Within PET-OMat-S (machine-learned potential), monoclinic WMoSi4 [P2] is found to have a unit cell volume of 244.2 Å³, a number of formula units Z of 3 and a volume per atom of 13.57 Å³.

Within r²SCAN+rVV10, monoclinic Ag5S3 [C2] is found to have a volume of the conventional unit cell (Z = 18) of 2853 Å³.

Within PBEsol, CaMnO2 [P4/mmm] (remark: not the ground state) is found to have a volume of the conventional unit cell of 46.42 Å³, a number of formula units Z of 1 and a volume per atom of 11.61 Å³.

Within r2SCAN, orthorhombic Eu2Mg2SiGe [Pmc2_1] is found to have a unit cell volume of 288.2 Å³ and a number of atoms in the cell of 12.

InAl3N3As [Cm] was studied in r2SCAN, where its cell volume V equals 261.9 Å³ and its number of formula units Z equals 2.

rhombohedral SnNBr [R-3m] was studied in LDA, where its conventional cell volume (hexagonal axes, 18 atoms) equals 332.6 Å³.

tetragonal Hf2VPt [P4/mmm] was studied in r2SCAN, where its cell volume equals 70.69 Å³ and its number of atoms in the cell equals 4.

cubic Mn3VO6 [Ia-3] was studied in r²SCAN+U, where its volume of the unit cell (Z = 8) equals 848.0 Å³.